DFT results

DFT (r2SCAN) predicts that hexagonal NdCuO₂ (space group P6₃/mmc) has an average surface energy γ_avg of the Wulff particle of 0.89 J/m², a percentage of total facet area from the dominant form in the equilibrium morphology of 47 %, a Wulff shape flatness of 1, an elongation of the Wulff polyhedron of 1.6, a sphericity of the equilibrium crystal shape of 0.91 and a 5 nm particle formation energy of -2.324 eV per atom. DFT (r2SCAN) predicts that TbAl2C2H (space group R-3m) has an average surface energy γ_avg of the Wulff particle of 0.83 J/m², a percentage of total facet area from the dominant form in the equilibrium morphology of 54 %, a Wulff shape flatness of 2.32, an elongation of the Wulff polyhedron of 1, a sphericity of the equilibrium crystal shape of 0.76 and a 5 nm particle formation energy of -0.322 eV per atom.